Simulation summary

* Mg3CaSi3O10 [P-1]: HSE06 hybrid DFT theoretical minimum direct band gap 5.43 eV, theoretical band gap with SOC 5.38 eV
* RuCaP [P4/nmm]: r2SCAN meta-GGA ratio of absorption cross-section to particle volume for a small sphere suspended in water at wavelengths of 400 to 700 nm 18 μm²/μm³, ratio of absorption cross-section to particle volume for a small sphere suspended in water at wavelengths of 700 to 1350 nm 6.7 μm²/μm³
* spinel sodium molybdate, calculated at 300 K: r2SCAN meta-GGA median mean free path of heat-carrying phonons 10 nm, median group speed of heat-conducting phonon modes 2.6 km/s, median τ_ph (heat carriers) 4.0 ps
* Pt2PdCaSi2 [P-3m1]: r2SCAN meta-GGA interband ε_2 at 0.5 eV 23, interband ε_2 at 0.75 eV 32, interband ε_2 at 1 eV 28, interband ε_2 at 1.25 eV 15, interband ε_2 at 1.5 eV 13, interband ε_2 at 2 eV 10
* Rb2BeO2 [I4/mmm]: MACE-MPA-0 (machine-learned potential) lowest optical phonon frequency at Γ (imaginary shown as negative) 58.35 cm-1
* SrAgTeF [P4/nmm], holes: r²SCAN + spin-orbit coupling thermopower at 300 K for a doping level of 1e+18 cm⁻³ 491 μV K⁻¹, thermopower at 300 K for a doping level of 1e+19 cm⁻³ 294 μV K⁻¹, thermopower at 300 K for a doping level of 1e+20 cm⁻³ 110 μV K⁻¹, thermopower at 300 K for a doping level of 1e+21 cm⁻³ 46 μV K⁻¹
* CuCoS2O8 [P2_1/c]: r²SCAN+U volume per atom 11.5 Å³ per atom
* silicon, (110) surface, terminated by Si over Si, from the bulk band edges: r2SCAN meta-GGA surface electron affinity 4.51 eV [experiment: Si (Fd-3m): surface electron affinity 4.15 eV (approximate)]
* ZnNa2Si3O8 [P2_1]: r²SCAN shifted to the HSE06 gap photon energy at which the direct absorption coefficient reaches 1 μm⁻¹ 6.26 eV, theoretical excess of the optical onset over the energy gap 0.34 eV, photon energy at which the direct absorption coefficient reaches 10 μm⁻¹ 7.53 eV, direct contribution to the absorption coefficient at 589 nm 0.00 per μm, ideal PCE at 0.5 μm absorber thickness (direct transitions only) 0.0 %
* ZnCuAgGeTe4 [I-4]: DFT (PBEsol) heat of formation -0.12 eV atom⁻¹
* NH4FrF2 [Pnma]: r²SCAN + spin-orbit coupling valence-band spin splitting 0.00 meV, valence-band linear Rashba/Dresselhaus spin-splitting coefficient 0.00 eV Å, spin splitting of the conduction band 0.00 meV, conduction-band spin-splitting coefficient α 0.00 eV Å
* RhAu2FeO4 [R-3m]: r²SCAN+U calculated density 10.15 g/cc